## CaGe2As2 [R-3m]
rVV10 results
unit cell volume (hexagonal axes, 15 atoms): 358.9 Å³

## CsSbSe2 [P21/c]
GGA-PBE results
unit cell volume (Z = 4): 611.8 Å³

## B<sub>2</sub>CN<sub>2</sub> [Pmn2<sub>1</sub>]
HSE06 results
unit cell volume (Z = 4): 115.8 Å³
volume per atom: 5.790 Å³

## CdHgSeTe [P3m1]
GGA-PBEsol results
unit cell volume: 377.5 Å³
number of formula units Z: 3
volume per atom: 31.46 Å³

## AlB2 [P6/mmm]
PET-OMAD-S (machine-learned potential) results
unit cell volume (3 atoms): 25.37 Å³
volume per atom: 8.455 Å³

## Au<sub>4</sub>O<sub>3</sub>S<sub>3</sub> [C2]
LDA results
unit cell volume: 324.8 Å³
number of atoms in the cell: 20
volume per atom: 16.24 Å³

## LaCo2GeSi [I4mm]
GGA-PBE results
unit cell volume (Z = 2): 166.8 Å³

## Cr3Si-type Mo<sub>3</sub>Al
AM05 results
unit cell volume: 118.9 Å³
number of atoms in the cell: 8

## inverse perovskite Ti<sub>3</sub>InC
GGA-PBE results
unit cell volume (5 atoms): 76.55 Å³
volume per atom: 15.31 Å³

## Ba<sub>2</sub>Bi<sub>2</sub>O<sub>2</sub>S<sub>3</sub> [C2/m]
HSE12s results
unit cell volume: 446.9 Å³
number of atoms in the cell: 18

## K<sub>2</sub>LiFe<sub>3</sub>Se<sub>4</sub> [P2]
r²SCAN results
unit cell volume: 224.3 Å³
number of atoms in the cell: 10

## NaBiSiO<sub>5</sub> [C2/c]
r²SCAN results
unit cell volume (Z = 4): 408.0 Å³